r2SCAN run on calcium ruthenium gallium silicide Ca3Ru2Ga2Si4 (space group No. 71) finished: unit cell volume (Z = 2) = 423.1 Å³, volume per atom = 19.23 Å³
PBEsol run on Ba2Cu3 intermetallic (space group No. 166) finished: unit cell volume (hexagonal axes) = 407.4 Å³, number of atoms in the cell = 15, volume per atom = 27.16 Å³
r2SCAN run on wurtsalt ZrZnN2 finished: unit cell volume = 49.20 Å³, number of formula units Z = 1
PBE run on KAlO2 (space group Fd-3m) finished: cell volume V (32 atoms) = 527.8 Å³, volume per atom = 16.49 Å³
r2SCAN+rVV10 run on rubidium lutetium selenide RbLuSe2 (space group No. 166) finished: volume of the conventional unit cell (hexagonal axes) = 348.7 Å³, number of formula units Z = 3
r2SCAN run on lithium iron phosphide LiFeP (space group No. 129) finished: volume of the unit cell = 83.88 Å³, number of atoms in the cell = 6
r2SCAN run on MgRuSi4 (space group I4/mcm) finished: cell volume V (Z = 4) = 372.0 Å³, volume per atom = 15.50 Å³
LDA run on PtAu (space group P4/mmm) finished: unit cell volume = 31.49 Å³, number of formula units Z = 1
r2SCAN+rVV10 run on SbSe2 (space group No. 12) finished: cell volume V = 658.6 Å³, number of atoms in the cell = 24
r2SCAN+rVV10 run on AlGe2Si2As (space group Imm2) finished: conventional cell volume (Z = 6) = 781.6 Å³, volume per atom = 21.71 Å³
AM05 run on Ta2Nb3Ti2 intermetallic (space group No. 166) finished: conventional cell volume (hexagonal axes) = 362.7 Å³, number of atoms in the cell = 21, volume per atom = 17.27 Å³
r2SCAN run on Sr4Ca3Zn2 intermetallic (space group No. 12) finished: cell volume (Z = 2) = 753.0 Å³
r2SCAN run on Sr4BiNbV6O22 (space group P1) finished: volume of the unit cell (Z = 1) = 476.0 Å³
PBEsol run on PrCu2Al3 intermetallic (space group No. 191) finished: unit-cell volume (6 atoms) = 101.9 Å³, volume per atom = 16.98 Å³
HSE06 run on L12 Sn3U (remark: not the ground state; doubtful) finished: volume of the conventional unit cell (Z = 1) = 103.6 Å³
r2SCAN run on MgCu3 intermetallic (space group No. 221) finished: cell volume = 51.68 Å³, number of formula units Z = 1
PET-MAD-S 1.6 (machine-learned potential) run on yttrium scandium indium arsenide YSc2InAs4 (space group No. 139) finished: conventional cell volume = 359.9 Å³, number of atoms in the cell = 16, volume per atom = 22.49 Å³
LDA run on lead zinc sulfide Pb3ZnS4 (space group No. 215) finished: volume of the conventional unit cell (8 atoms) = 233.3 Å³
PET-OMAD-S (machine-learned potential) run on Mg5CdS5Se (space group No. 156) finished: cell volume V = 281.8 Å³, number of formula units Z = 1
rMS-RPBEl run on rubidium dichloroiodide (space group No. 194) finished: volume of the unit cell = 437.0 Å³, number of formula units Z = 2, volume per atom = 54.63 Å³
PBEsol run on Sr2RuCuZn6 intermetallic (space group No. 12) finished: volume of the conventional unit cell (Z = 2) = 401.6 Å³
r2SCAN+rVV10 run on barium chromium hydride BaCrH3 (space group No. 221) finished: conventional cell volume = 66.80 Å³, number of atoms in the cell = 5
vdW-DF2 run on ordered SrHf0.5Zr0.5O3 (space group No. 53) finished: unit cell volume (20 atoms) = 294.8 Å³
HSE06 run on titanium dioxide (space group No. 60) finished: cell volume V (72 atoms) = 739.4 Å³, volume per atom = 10.27 Å³
r2SCAN+rVV10 run on C4H14Br4N2Pb (space group No. 2) finished: cell volume = 646.5 Å³, number of atoms in the cell = 50, volume per atom = 12.93 Å³
r2SCAN run on technetium rhodium silicide TcRhSi2 (space group No. 225) finished: unit-cell volume (Z = 4) = 202.4 Å³, volume per atom = 12.65 Å³
PET-OMat-S (machine-learned potential) run on tin silicide SnSi13 (space group No. 160) finished: cell volume V (hexagonal axes) = 896.3 Å³, number of formula units Z = 3
PBEsol run on Ga3InNP2As (space group No. 25) finished: unit cell volume = 154.8 Å³, number of atoms in the cell = 8, volume per atom = 19.35 Å³
LDA run on galena (lead sulfide) (space group No. 225) finished: unit-cell volume (8 atoms) = 199.8 Å³, volume per atom = 24.97 Å³
PBEsol run on Cr5Ir4 intermetallic (space group No. 139) (remark: doubtful: two programs disagree under PBEsol) finished: conventional cell volume (Z = 2) = 227.5 Å³, volume per atom = 12.64 Å³
r2SCAN+rVV10 run on BaCaNiZn intermetallic (space group No. 160) finished: unit-cell volume (hexagonal axes, 12 atoms) = 362.2 Å³
r2SCAN+rVV10 run on W4TaNbCN5 (space group No. 6) finished: volume of the conventional unit cell = 124.3 Å³, number of formula units Z = 1